Simulation summary

- Y4Co3 (R-3m): r²SCAN largest spin magnetic moment in an atom-centered sphere 1.38 Bohr magnetons
- Bi1 O6 Os2 (C2/c, monoclinic): r²SCAN largest spin magnetic moment in an atom-centered sphere 0.33 Bohr magnetons, average spin splitting in the highest 1 eV of occupied states 0.117 eV, avg. spin splitting (CBM to CBM + 1 eV) 0.076 eV, maximum spin polarisation of the current 26 %, energy of the lowest competing magnetic order relative to the lowest altermagnetic order 1.6 meV per magnetic atom
- MnV3O9 (C2/c): r2SCAN+U largest spin magnetic moment in an atom-centered sphere 3.29 Bohr magnetons, energy of the lowest competing magnetic order relative to the lowest altermagnetic order -8.6 meV per magnetic atom
- Bi1 Cr1 Se2 (P21/m, monoclinic): r2SCAN+rVV10 largest spin magnetic moment in an atom-centered sphere 2.81 Bohr magnetons
- Co2 Ga1 Nb2 (P4/mbm, tetragonal): r²SCAN largest spin magnetic moment in an atom-centered sphere 0.98 Bohr magnetons, average spin splitting in the highest 1 eV of occupied states 0.065 eV, avg. spin splitting (CBM to CBM + 1 eV) 0.092 eV, maximum spin polarisation of the current 8 %
- KGeWO5 (C2/c): r2SCAN+U largest spin magnetic moment in an atom-centered sphere 0.44 Bohr magnetons, energy of the lowest competing magnetic order relative to the lowest altermagnetic order -15 meV per magnetic atom
- FePd3O6 (Cmmm): r2SCAN+U largest spin magnetic moment in an atom-centered sphere 3.53 Bohr magnetons
- Fe4 In1 Y4 (C2/m, monoclinic): r²SCAN largest spin magnetic moment in an atom-centered sphere 2.55 Bohr magnetons
- C2 Fe1 Pu1 (P4/nmm, tetragonal): r²SCAN largest spin magnetic moment in an atom-centered sphere 4.02 Bohr magnetons
- Bi2 Cr1 Ti8 (Immm, orthorhombic): r²SCAN largest spin magnetic moment in an atom-centered sphere 1.06 Bohr magnetons
- Fe6ZnGe6 (P6/mmm): r²SCAN largest spin magnetic moment in an atom-centered sphere 2.51 Bohr magnetons, energy of the lowest competing magnetic order relative to the lowest altermagnetic order -249 meV per magnetic atom
- Cs2InPu3O12 (C2/m): r2SCAN+U largest spin magnetic moment in an atom-centered sphere 2.55 Bohr magnetons